Computed values

Formula, Symmetry, Case, Theory, Remark, Magnetic moment per atom [μ_B/atom]
Hf5N4, P-3m1, -, DFT (r2SCAN), -, 0.0
ScNbO4, Cmc2_1, -, DFT (r2SCAN), -, 0.0
(1 0 0) Y2Cr2CSi2 surface, C2/m, 4.3 Å thick film, optPBE-vdW, -, 1.0
Am5Ru2O12, C2/m, -, DFT (r2SCAN), -, 1.3
V2(PO4)3, P-1, -, r²SCAN+U, -, 0.1
Hf4Fe2In3Sn2, P2/m, -, DFT (r2SCAN), -, 0.0
ZrMnZn3Hg, R3m, +0.8% [0001] uniaxial strain, DFT (PBEsol), -, 0.2
PuIr3B2, P6/mmm, "(0001) biaxial strain, ε_∥ = +2.4%, ε_⊥ = 0", DFT (PBEsol), -, 0.9
HoIr, Pm-3m, -, BLYP, 4f moments left out, 0.0
AgZrNS, Pmn2_1, -, DFT (r2SCAN), -, 0.0
Li8Mn3Si4O15, Cm, -, hybrid DFT (HSE06), the magnetic order is undecided, 0.2
Pr4Sc3Ni3, P6_3mc, -, DFT (r2SCAN), 4f moments left out, 0.0
Rb3Sr2NpO6, C2/m, -, DFT (r2SCAN), -, 0.2
CaCe3P4, Cmmm, -, DFT (r2SCAN), -, 0.2
MnRh, Pm-3m, -, DFT (r2SCAN), -, 0.0
PrIrSi, P4/nmm, -, HISS, -, 0.7